DFT results

Within SevenNet-l3i5 (machine-learned potential), Bi$_{3}$O$_{4}$Se$_{2}$Y (space group Amm2) is found to have a volume of the conventional unit cell of 377.9 Å³ and a number of formula units Z of 2.

Sn9Si (space group I-4) was studied in HSE03, where its volume of the conventional unit cell (20 atoms) equals 671.5 Å³ and its volume per atom equals 33.57 Å³.

CrNb$_{2}$Zr (space group Cmmm) was studied in DFT-HSE06, where its volume of the conventional unit cell equals 140.1 Å³, its number of formula units Z equals 2 and its volume per atom equals 17.51 Å³.

Within DFT-HSE06, NSe$_{4}$SrV$_{3}$ (space group P2/m) is found to have a volume of the conventional unit cell (18 atoms) of 379.6 Å³.

K2EuBe2F8 (space group R-3m) was studied in DFT-r2SCAN, where its volume of the conventional unit cell (hexagonal axes) equals 511.3 Å³ and its number of atoms in the cell equals 39.

Within DFT-r2SCAN, Ge$_{5}$O$_{16}$Si$_{3}$ (space group P1) is found to have a volume of the conventional unit cell (24 atoms) of 301.9 Å³ and a volume per atom of 12.58 Å³.

Sn$_{3}$Y$_{5}$Zn (space group P6$_{3}$/mcm) was studied in DFT-r2SCAN, where its volume of the conventional unit cell equals 477.7 Å³, its number of formula units Z equals 2 and its volume per atom equals 26.54 Å³.

Within DFT-PBEsol, Sc$_{2}$TiZn$_{6}$ (space group P6/mmm) is found to have a volume of the conventional unit cell (9 atoms) of 143.1 Å³.

Within PET-OMat-S (machine-learned potential), Sr4Rb3KAs4 (space group I4mm, no. 107) is found to have a volume of the conventional unit cell of 963.7 Å³, a number of formula units Z of 2 and a volume per atom of 40.15 Å³.

Li2AgBi (space group Cmcm) was studied in DFT-PBE, where its volume of the conventional unit cell equals 348.9 Å³ and its number of formula units Z equals 4.

Li2ThBr6 (space group P-31m) was studied in r2SCAN+rVV10+SOC, where its volume of the conventional unit cell (9 atoms) equals 262.7 Å³.

Within SevenNet-l3i5 (machine-learned potential), Sc$_{2}$SeTe (space group C2/m) is found to have a volume of the conventional unit cell (8 atoms) of 184.1 Å³.

AgH$_{4}$NSe$_{4}$W (space group I$\bar{4}$) was studied in PET-OMAD-S+D3(BJ) (machine-learned potential), where its volume of the conventional unit cell (Z = 2) equals 361.8 Å³.

Within r2SCAN+SOC, AlCuInZr (space group Pmmm) is found to have a volume of the conventional unit cell of 71.09 Å³ and a number of formula units Z of 1.

SrGeO3 (space group Pm-3m) was studied in DFT-PBEsol, where its volume of the conventional unit cell equals 55.03 Å³ and its number of atoms in the cell equals 5.

In$_{3}$Pd$_{2}$ (space group P$\bar{3}$m1) was studied in DFT-PBEsol, where its volume of the conventional unit cell equals 98.18 Å³, its number of atoms in the cell equals 5 and its volume per atom equals 19.64 Å³.

AlTaN2 (space group P3m1) was studied in DFT-r2SCAN, where its volume of the conventional unit cell (16 atoms) equals 169.6 Å³ and its volume per atom equals 10.60 Å³.

K2AgInBi2 (space group Ibam) was studied in DFT-r2SCAN, where its volume of the conventional unit cell equals 806.6 Å³ and its number of atoms in the cell equals 24.

wurtzite GaP (space group P63mc) was studied in GFN1-xTB (tight binding), where its volume of the conventional unit cell equals 90.13 Å³ and its number of formula units Z equals 2.

O$_{6}$SnSr$_{2}$Zr (space group P4/mmm) was studied in MACE-MPA-0 (machine-learned potential), where its volume of the conventional unit cell (Z = 1) equals 143.2 Å³.

Within DFT-r2SCAN, AgORb (space group I4/mmm) is found to have a volume of the conventional unit cell of 584.9 Å³ and a number of atoms in the cell of 24.

AgNi$_{2}$Sn$_{2}$ (space group P3m1) was studied in PET-OMat-S (machine-learned potential), where its volume of the conventional unit cell (5 atoms) equals 86.89 Å³.

Within DFT-r2SCAN, Au$_{5}$SrTi$_{3}$ (space group Pmma) is found to have a volume of the conventional unit cell (72 atoms) of 1421 Å³.

CuPt$_{2}$Sr$_{3}$ (space group Pnma) was studied in DFT-r2SCAN, where its volume of the conventional unit cell equals 642.5 Å³, its number of formula units Z equals 4 and its volume per atom equals 26.77 Å³.